Simulation summary

Ga2 Se1 Te2 in Cc | DFT-PBEsol | unit cell volume (Z = 4): 575.5 Å³
half-Heusler LiCdP in F4̄3m | DFT-r2SCAN | unit cell volume (12 atoms): 226.4 Å³
La1 Na1 O4 V1 in P4/nmm | HSE12 (remark: not the ground state) | unit cell volume (14 atoms): 177.6 Å³
HfSiO4 in Cmmm | r²SCAN+D3(BJ)-ATM | unit cell volume (Z = 2): 121.1 Å³
Cu2 Ge1 K2 S4 in I222 | DFT-HSE06 | unit cell volume (36 atoms): 816.5 Å³
Cu3Au-type ScPt₃ | DFT-PBEsol | unit cell volume (Z = 1): 61.70 Å³
Os1 Zr1 in R3̄m | DFT (LDA) | unit cell volume (hexagonal axes): 100.1 Å³ | number of formula units Z: 3
Br7 Nb3 in I4/mmm | r²SCAN+D4 | unit cell volume (Z = 4): 1156 Å³ | volume per atom: 28.91 Å³
YVO4 in P2/c | DFT-PBEsol (remark: doubtful: it relaxed to a cell whose proportions differ from the given one's by over 8%) | unit cell volume: 138.0 Å³ | number of formula units Z: 2
Cu1 Ni1 in P4/nmm | EAM (force field) | unit cell volume (4 atoms): 45.90 Å³
ZrNF (zirconium nitride fluoride) in P4̄3m | DFT-PBEsol | unit cell volume (12 atoms): 140.0 Å³ | volume per atom: 11.67 Å³
S4 Sc2 Zn1 in Fd3̄m | HSE06+D3 | unit cell volume (56 atoms): 1118 Å³ | volume per atom: 19.96 Å³